DFT results

r2SCAN with HSE06's shift gives Ge0.37Te0.29Se0.2As0.14 glass (remark: a learned potential made the glass) a n at 1550 nm of 3.948. r2SCAN with HSE06's shift predicts that amorphous Si28Ge8Te64 (remark: a learned potential made the glass) has a n at 1550 nm of 3.282. r2SCAN with HSE06's shift gives Te0.6Ge0.26Si0.14 glass (remark: a learned potential made the glass) a n at 1550 nm of 3.853.